DFT results

According to PET-OMAD-S (machine-learned potential), CuIr₃Y₄ (Im-3m) has a transverse speed of sound in a polycrystal of 1.831 km/s and an elastic Debye temperature of 228.1 K.
According to DFT-PBEsol, CoGaK₂O₄ (Pm) has a transverse speed of sound in a polycrystal of 2.243 km/s and an elastic Debye temperature of 288.3 K.